DFT results

r2SCAN with HSE06's shift run on amorphous Sb35In17Se48 (remark: a learned potential made the glass; this method failed a lab check: Tauc gap, between like materials) finished: computed Tauc gap = 0.733 eV
HSE06 run on MgHfPt₄Zn₂ (P4/mmm), on the lattice of MgHfRh4Zn2 finished: near-Fermi-level density of states (DOS, window half-width ≈ 0.2 eV) = 0.408 states/eV per atom
HSE06 run on Ca2CrNbO6 (I4/m) finished: computed direct band gap = 3.95 eV
r2SCAN run on VMnCoIr (Pmmm) finished: ε′(633 nm) = 11, ε″(633 nm) = 29
r2SCAN with hybrid band edges run on Ti₀.₅Zr₀.₅O₁.₇₁N₀.₁₉ on top of 4H-SiC (remark: a learned potential made the glass; this method failed a lab check: barrier for electrons) finished: ΔE_c (Ti₀.₅Zr₀.₅O₁.₇₁N₀.₁₉ relative to 4H-SiC) = -0.494 eV
r2SCAN run on Sr₆GaN₅ (P6₃/mcm) finished: orientation-averaged linear expansion coefficient α(300 K) = 12.1 ×10⁻⁶ K⁻¹, average linear CTE (300–1000 K) = 13.1 ×10⁻⁶ K⁻¹, full-QHA average linear expansion coefficient α at 300 K = 12.8 ×10⁻⁶ K⁻¹, mean Gruneisen coefficient γ(300 K) = 1.36, rate of pressure rise with temperature at constant volume at 300 K = 2.4 MPa/K, ΔV_ZP/V_static = 0.62 % of volume
r2SCAN run on RhAg2Au8 (C2/m) finished: free-carrier plasma energy without interband screening = 5.26 eV, lowest bare plasma energy over all polarisations = 4.77 eV, quasi-static Q_LSPR (−ε_1/ε_2) at 633 nm = 0.99, solar absorptivity of the opaque material = 30 %, T_vis of a 10 nm film = 32 %, hyperbolic spectral bandwidth Δ(ħω) = 0.00 eV
r2SCAN run on L12 Mn3Ge (Pm-3m) finished: orientation-averaged linear CTE (100 K) = 12.1 ×10⁻⁶ K⁻¹, orientation-averaged linear CTE (200 K) = 18.2 ×10⁻⁶ K⁻¹, orientation-averaged linear CTE (300 K) = 19.9 ×10⁻⁶ K⁻¹, orientation-averaged linear CTE (400 K) = 21.0 ×10⁻⁶ K⁻¹, orientation-averaged linear CTE (500 K) = 21.0 ×10⁻⁶ K⁻¹, orientation-averaged linear CTE (700 K) = 22.0 ×10⁻⁶ K⁻¹
r2SCAN run on Na₄TlCe₃S₈ (R3̄m) finished: DOS at the Fermi level = 0.98 per eV per atom
HSE06+SOC run on Mg₄P₆N₁₂Te (I4̄3m), electrons in the conduction band finished: maximum PF/τ at 300 K = 7.0 ×10¹⁰ W/(m K² s), maximum PF/τ at 600 K = 24 ×10¹⁰ W/(m K² s), maximum PF/τ at 900 K = 44 ×10¹⁰ W/(m K² s)
r2SCAN run on Hf₆PtAs₂ (P6̄2m) finished: Drude plasma frequency = 3.58 eV, RMS Fermi velocity = 4.22 ×10⁵ m/s, ρ·λ = 16.4 ×10⁻¹⁶ Ω m², lowest free-carrier plasma energy = 2.03 eV, maximum plasma frequency = 5.49 eV, product of resistivity and electron mean free path along the most favourable axis = 6.99 ×10⁻¹⁶ Ω m²
r2SCAN with HSE06 band edges run on MgGeTeO₆ (P3̄1c), Ge_Mg (remark: further charges may be stable) finished: zero-phonon transition energy for hole capture by the q = 0 defect = 2.98 eV, relaxation energy for hole capture in charge state 0 = 0.92 eV, average phonon energy for hole capture in charge state 0 = 69 meV, lower-bound estimate of the Huang–Rhys parameter S for hole trapping in charge state 0 = 13.3, ΔE_b (classical, nonradiative hole capture, q = 0) = 1.17 eV, free-to-bound emission peak (radiative hole capture, initial q = 0) = 2.07 eV